{"formula": "LaZnIn3", "sg": "I4mm", "xc": "DFT (r2SCAN)", "electrons per atom (filled shells, La 5d)": 2.2, "band centre from the Fermi level (filled shells, La 5d) [eV]": -2.29, "electrons per atom (filled shells, La 4f)": 0.2, "band centre from the Fermi level (filled shells, La 4f) [eV]": -1.28, "electrons per atom (filled shells, Zn 3d)": 9.9, "band centre from the Fermi level (filled shells, Zn 3d) [eV]": -8.02}
{"formula": "AlxGa1−xN (x = 0.1875)/AlN heterojunction, coherently strained to (10−10)-oriented Al0.875Ga0.125N", "xc": "HSE06 with spin–orbit coupling", "electron barrier from the first layer into the second [eV]": 1.04, "calculated first layer's gap [eV]": 3.81, "calculated second layer's gap [eV]": 5.60}
{"formula": "ZnNi4O5", "sg": "C2/m", "xc": "r2SCAN+U", "electron density of states mass [m_e]": 0.30, "effective density of conduction states at 300 K [per cm³]": 4.2e+18, "distance to the next conduction band of its spin [eV]": 0.54, "hole mass [m_e]": 1.8, "hole density of states mass [m_e]": 4.9, "effective density of valence states at 300 K [per cm³]": 2.7e+20}
{"formula": "GeSb4Se4", "sg": "P-3m1", "xc": "r2SCAN+rVV10", "nearest neighbours (Sb–Se) [Å]": 2.80, "nearest neighbours (Ge–Se) [Å]": 2.82, "nearest neighbours (Sb–Sb) [Å]": 2.85}
{"formula": "MoNSeO7", "sg": "P21/c", "xc": "r2SCAN+rVV10", "volume [Å³ per atom]": 14.2}
{"formula": "WMoTe2Se2", "sg": "P-6m2", "xc": "r2SCAN+rVV10", "rms displacement at 298 K (Se, c) [Å]": 0.073, "rms displacement at 298 K (Se, perpendicular to c) [Å]": 0.078}
{"formula": "C4HN5", "sg": "P21/c", "case": "+1.5% uniaxial strain along [100], other dimensions held", "xc": "evGW0@r2SCAN", "calculated band gap [eV]": 7.30}
{"formula": "SrCuZn", "sg": "P-6m2", "xc": "DFT (r2SCAN)", "unscreened plasma energy of free electrons [eV]": 5.78, "least unscreened plasma energy over polarisations [eV]": 4.72, "lowest plasmon [eV]": 7.14, "plasmonic quality −ε1/ε2 at 633 nm": 1.3, "sunlight absorbed by an opaque piece [%]": 29, "daylight through a 10 nm film [%]": 44}
{"formula": "Mo2Si3C5(010)", "sg": "Imm2", "case": "d_slab = 15.3 Å", "xc": "HSE12s", "work function [eV]": 5.12}
{"formula": "SrNi3In2", "sg": "P6/mmm", "xc": "DFT (r2SCAN)", "interband ε2 (3 eV)": 12, "interband ε2 (5 eV)": 6.1}
{"formula": "ErZn3", "sg": "Pnma", "xc": "DFT (r2SCAN)", "mean Bader charge (Er) [e]": 1.53, "mean Bader charge (Zn) [e]": -0.51}
{"formula": "LaLuO3", "sg": "P3m1", "xc": "PET-OMat-S (machine-learned potential)", "lowest optical phonon at the zone centre (negative if imaginary) [cm⁻¹]": 93.66}